formula  space group  functional  result
Hf5MnZn4  #123  r2SCAN  EFG Vzz (Mn) 1.18 ×10²¹ V/m²; EFG asymmetry (Mn) 0.00; Mn quadrupolar coupling constant CQ (absolute value) 9.44 MHz; frequency of the uppermost Mn NQR line 2.83 MHz
Sc3Pd2Zn4  #12  r2SCAN  EFG Vzz (Pd) 4.84 ×10²¹ V/m²; EFG asymmetry (Pd) 0.30; Pd quadrupolar coupling constant CQ (absolute value) 77.3 MHz; frequency of the uppermost Pd NQR line 22.8 MHz
Ba8Si  #139  r2SCAN  EFG Vzz (Si) -4.32 ×10²¹ V/m²; EFG asymmetry (Si) 0.00
Tb3CuSiSe7  #173  r2SCAN  EFG Vzz (Cu) 7.97 ×10²¹ V/m²; EFG asymmetry (Cu) 0.00; Cu quadrupolar coupling constant CQ (absolute value) 42.4 MHz; frequency of the uppermost Cu NQR line 21.2 MHz; EFG Vzz (Si) -0.72 ×10²¹ V/m²; EFG asymmetry (Si) 0.00
Ti6Nb2Al  #12  r2SCAN  EFG Vzz (Nb) 2.67 ×10²¹ V/m²; EFG asymmetry (Nb) 0.99; Nb quadrupolar coupling constant CQ (absolute value) 20.6 MHz; frequency of the uppermost Nb NQR line 3.15 MHz; EFG Vzz (Al) 0.47 ×10²¹ V/m²; EFG asymmetry (Al) 0.74
RbMn(PO4)2  #2  r²SCAN+U  EFG Vzz (Rb) 3.74 ×10²¹ V/m²; EFG asymmetry (Rb) 0.28; Rb quadrupolar coupling constant CQ (absolute value) 12.1 MHz; frequency of the uppermost Rb NQR line 6.11 MHz; EFG Vzz (Mn) 1.89 ×10²¹ V/m²; EFG asymmetry (Mn) 0.82
CuC5N2H5I  P-1  r²SCAN+rVV10  EFG Vzz (Cu) -5.29 ×10²¹ V/m²; EFG asymmetry (Cu) 0.28; Cu quadrupolar coupling constant CQ (absolute value) 28.1 MHz; frequency of the uppermost Cu NQR line 14.3 MHz; EFG Vzz (I) 26.8 ×10²¹ V/m²; EFG asymmetry (I) 0.39
CsBeF3  Pnma  r2SCAN  EFG Vzz (Cs) 8.32 ×10²¹ V/m²; EFG asymmetry (Cs) 0.50; Cs quadrupolar coupling constant CQ (absolute value) 0.690 MHz; frequency of the uppermost Cs NQR line 0.144 MHz; EFG Vzz (Be) -0.36 ×10²¹ V/m²; EFG asymmetry (Be) 0.65
NdCo2B2  #139  r2SCAN  EFG Vzz (Co) 1.63 ×10²¹ V/m²; EFG asymmetry (Co) 0.00; Co quadrupolar coupling constant CQ (absolute value) 16.5 MHz; frequency of the uppermost Co NQR line 3.54 MHz; EFG Vzz (B) 0.94 ×10²¹ V/m²; EFG asymmetry (B) 0.00
Hg2InSe  C2/m  r²SCAN+rVV10  EFG Vzz (In) -15.2 ×10²¹ V/m²; EFG asymmetry (In) 0.51; In quadrupolar coupling constant CQ (absolute value) 284 MHz; frequency of the uppermost In NQR line 46.3 MHz; EFG Vzz (Se) -3.67 ×10²¹ V/m²; EFG asymmetry (Se) 0.25
Sr2AcSbO6  #14  r2SCAN  EFG Vzz (Sr) -5.89 ×10²¹ V/m²; EFG asymmetry (Sr) 0.39; Sr quadrupolar coupling constant CQ (absolute value) 43.4 MHz; frequency of the uppermost Sr NQR line 7.15 MHz; EFG Vzz (Ac) 14.3 ×10²¹ V/m²; EFG asymmetry (Ac) 0.98
Ba2CuO2Cl  R-3m  r2SCAN  EFG Vzz (Ba) 15.2 ×10²¹ V/m²; EFG asymmetry (Ba) 0.00; Ba quadrupolar coupling constant CQ (absolute value) 86.7 MHz; frequency of the uppermost Ba NQR line 43.4 MHz; EFG Vzz (Cu) -10.4 ×10²¹ V/m²; EFG asymmetry (Cu) 0.00
Ba2Mg3Cu2  #12  r2SCAN  EFG Vzz (Ba) -7.95 ×10²¹ V/m²; EFG asymmetry (Ba) 0.69; Ba quadrupolar coupling constant CQ (absolute value) 45.4 MHz; frequency of the uppermost Ba NQR line 24.4 MHz; EFG Vzz (Cu) 3.81 ×10²¹ V/m²; EFG asymmetry (Cu) 0.46
ScHfPt  #62  r2SCAN  EFG Vzz (Sc) -1.87 ×10²¹ V/m²; EFG asymmetry (Sc) 0.04; Sc quadrupolar coupling constant CQ (absolute value) 9.97 MHz; frequency of the uppermost Sc NQR line 2.14 MHz; EFG Vzz (Hf) 13.4 ×10²¹ V/m²; EFG asymmetry (Hf) 0.25
YHI2  #160  r²SCAN+rVV10  EFG Vzz (Y) 2.84 ×10²¹ V/m²; EFG asymmetry (Y) 0.00; EFG Vzz (H) -0.38 ×10²¹ V/m²; EFG asymmetry (H) 0.00; H quadrupolar coupling constant CQ (absolute value) 0.026 MHz; frequency of the uppermost H NQR line 0.020 MHz
YHf2Rh2  #139  r2SCAN  EFG Vzz (Rh) -6.66 ×10²¹ V/m²; EFG asymmetry (Rh) 0.00
La3Mg9Ag2  #71  r2SCAN  EFG Vzz (Ag) -5.18 ×10²¹ V/m²; EFG asymmetry (Ag) 0.91
Y2RuPdC  #123  r2SCAN  EFG Vzz (Pd) 7.91 ×10²¹ V/m²; EFG asymmetry (Pd) 0.00; Pd quadrupolar coupling constant CQ (absolute value) 126 MHz; frequency of the uppermost Pd NQR line 37.9 MHz; EFG Vzz (C) -3.45 ×10²¹ V/m²; EFG asymmetry (C) 0.00
Rb2NaNbSe4  Fddd  r²SCAN+rVV10  EFG Vzz (Rb) 2.67 ×10²¹ V/m²; EFG asymmetry (Rb) 0.88; Rb quadrupolar coupling constant CQ (absolute value) 8.63 MHz; frequency of the uppermost Rb NQR line 4.84 MHz; EFG Vzz (Na) -1.08 ×10²¹ V/m²; EFG asymmetry (Na) 0.10
Cs2Bi2ZnSe5  #62  r²SCAN+rVV10  EFG Vzz (Zn) -1.69 ×10²¹ V/m²; EFG asymmetry (Zn) 0.54; Zn quadrupolar coupling constant CQ (absolute value) 5.00 MHz; frequency of the uppermost Zn NQR line 1.43 MHz
Cs3SnF7  #127  r2SCAN  EFG Vzz (Sn) 1.70 ×10²¹ V/m²; EFG asymmetry (Sn) 0.37
SrAg2ZnF8  #2  r2SCAN  EFG Vzz (Ag) -12.5 ×10²¹ V/m²; EFG asymmetry (Ag) 0.45; EFG Vzz (Sr) 6.24 ×10²¹ V/m²; EFG asymmetry (Sr) 0.68; Sr quadrupolar coupling constant CQ (absolute value) 46.0 MHz; frequency of the uppermost Sr NQR line 7.37 MHz
Sc2CuN  #63  r2SCAN  EFG Vzz (Cu) -5.96 ×10²¹ V/m²; EFG asymmetry (Cu) 0.44; Cu quadrupolar coupling constant CQ (absolute value) 31.7 MHz; frequency of the uppermost Cu NQR line 16.4 MHz; EFG Vzz (N) 0.51 ×10²¹ V/m²; EFG asymmetry (N) 0.51
Ti6FeNi5  #10  r2SCAN  EFG Vzz (Fe) -1.76 ×10²¹ V/m²; EFG asymmetry (Fe) 0.59
Ce2Re2Si2C  #12  r2SCAN  EFG Vzz (Re) -9.65 ×10²¹ V/m²; EFG asymmetry (Re) 0.23; Re quadrupolar coupling constant CQ (absolute value) 452 MHz; frequency of the uppermost Re NQR line 134 MHz; EFG Vzz (Si) 3.65 ×10²¹ V/m²; EFG asymmetry (Si) 0.40
IrSe2F  #156  r²SCAN+rVV10  EFG Vzz (F) 23.0 ×10²¹ V/m²; EFG asymmetry (F) 0.00
Au5In4Sn  I4/m  r2SCAN  EFG Vzz (In) -1.59 ×10²¹ V/m²; EFG asymmetry (In) 0.60; In quadrupolar coupling constant CQ (absolute value) 29.7 MHz; frequency of the uppermost In NQR line 4.80 MHz
Sc2AsTe  P63/mmc  r2SCAN  EFG Vzz (Sc) -0.31 ×10²¹ V/m²; EFG asymmetry (Sc) 0.00; Sc quadrupolar coupling constant CQ (absolute value) 1.66 MHz; frequency of the uppermost Sc NQR line 0.356 MHz; EFG Vzz (As) 1.49 ×10²¹ V/m²; EFG asymmetry (As) 0.00
K2Pb(SeO4)2  #166  r2SCAN  EFG Vzz (K) -1.24 ×10²¹ V/m²; EFG asymmetry (K) 0.00; K quadrupolar coupling constant CQ (absolute value) 1.81 MHz; frequency of the uppermost K NQR line 0.904 MHz; EFG Vzz (Pb) -15.4 ×10²¹ V/m²; EFG asymmetry (Pb) 0.00
RhPdAl4  C2/m  r2SCAN  EFG Vzz (Rh) 0.37 ×10²¹ V/m²; EFG asymmetry (Rh) 0.30; EFG Vzz (Pd) 3.59 ×10²¹ V/m²; EFG asymmetry (Pd) 0.91; Pd quadrupolar coupling constant CQ (absolute value) 57.4 MHz; frequency of the uppermost Pd NQR line 15.4 MHz
ScMg5In6  #71  r2SCAN  EFG Vzz (Sc) -0.46 ×10²¹ V/m²; EFG asymmetry (Sc) 0.33; Sc quadrupolar coupling constant CQ (absolute value) 2.47 MHz; frequency of the uppermost Sc NQR line 0.523 MHz
Sr2Pd6Si  #166  r2SCAN  EFG Vzz (Sr) 0.24 ×10²¹ V/m²; EFG asymmetry (Sr) 0.00; Sr quadrupolar coupling constant CQ (absolute value) 1.79 MHz; frequency of the uppermost Sr NQR line 0.298 MHz; EFG Vzz (Pd) -8.46 ×10²¹ V/m²; EFG asymmetry (Pd) 0.04